DFT results

Q: What does r²SCAN+U give for monoclinic potassium lithium plutonium chloride (KLiPuCl5) (C2/c, no. 15)?
A: The E above hull is 42 meV per atom and the crystal density is 3.19 g/cm3.

Task: estimate the r²SCAN+rVV10 result for C14H6F8Si (C2/c).
Answer: E above hull 508 meV per atom, atomization energy per atom 5.18 eV per atom and crystal density 1.84 g/cm3

Task: estimate the r²SCAN result for tetragonal copper gold gallium sulfide (CuAuGa2S4) (I-4, no. 82).
Answer: E above hull 60 meV per atom, atomization energy per atom 3.67 eV per atom, crystal density 5.53 g/cm3 and E_form (SOC) -0.569 eV per atom

Q: What does r²SCAN+U+rVV10 give for triclinic Cr2XeF10 (P-1, no. 2)?
A: The E above hull is 3 meV per atom, the crystal density is 3.75 g/cm3 and the E_form (SOC) is -2.163 eV per atom.

Task: estimate the r²SCAN+rVV10 result for triclinic lanthanum europium osmium bromide (La6EuOsBr12) (P-1, no. 2).
Answer: E above hull 11 meV per atom, atomization energy per atom 4.66 eV per atom and crystal density 4.84 g/cm3

Q: What does r²SCAN+rVV10 give for tetragonal barium silver gallium selenide (Ba4AgGa5Se12) (P-4, no. 81)?
A: The E above hull is 3 meV per atom, the atomization energy per atom is 4.06 eV per atom and the crystal density is 5.30 g/cm3.

Task: estimate the r²SCAN+rVV10 result for orthorhombic Sr5Al2Bi6 intermetallic (Pbam, no. 55).
Answer: E above hull 0.0 meV per atom, atomization energy per atom 3.32 eV per atom, crystal density 6.48 g/cm3 and E_form (SOC) -0.808 eV per atom

Task: estimate the r²SCAN result for rhombohedral barium magnesium rhenium oxide (Ba4MgRe2O12) (R3m, no. 160).
Answer: E above hull 0.0 meV per atom, atomization energy per atom 5.75 eV per atom, crystal density 6.95 g/cm3 and E_form (SOC) -2.637 eV per atom

Q: What does r²SCAN give for orthorhombic magnesium niobium sulfide (MgNb2S4) (Pnnm, no. 58)?
A: The E above hull is 0.0 meV per atom, the atomization energy per atom is 5.22 eV per atom and the crystal density is 4.44 g/cm3.

Task: estimate the r²SCAN+rVV10 result for monoclinic C4H3ClO4 (P21/c, no. 14).
Answer: E above hull 213 meV per atom, atomization energy per atom 4.92 eV per atom and crystal density 1.76 g/cm3

Task: estimate the r²SCAN result for elpasolite Cs2NaLaF6.
Answer: E above hull 21 meV per atom, atomization energy per atom 4.70 eV per atom and crystal density 4.55 g/cm3

Q: What does r²SCAN+rVV10 give for monoclinic C5HN7 (P21/c, no. 14)?
A: The E above hull is 446 meV per atom, the atomization energy per atom is 5.35 eV per atom and the crystal density is 1.58 g/cm3.

Q: What does r²SCAN give for tetragonal NaCuPS4 (I4/mcm, no. 140)?
A: The E above hull is 9 meV per atom, the atomization energy per atom is 3.47 eV per atom and the crystal density is 2.50 g/cm3.

Q: What does r²SCAN+rVV10 give for NaBi2USe6 (R3)?
A: The E above hull is 70 meV per atom, the atomization energy per atom is 3.70 eV per atom, the crystal density is 6.51 g/cm3 and the E_form (SOC) is -0.807 eV per atom.

Q: What does r²SCAN give for trigonal lithium rhodium sulfide (LiRhS2) (P-3m1, no. 164)?
A: The E above hull is 0.0 meV per atom, the atomization energy per atom is 4.20 eV per atom and the crystal density is 4.60 g/cm3.

Q: What does r²SCAN+rVV10 give for triclinic C13H10ClNO3S (P-1, no. 2)?
A: The E above hull is 286 meV per atom, the atomization energy per atom is 5.06 eV per atom and the crystal density is 1.65 g/cm3.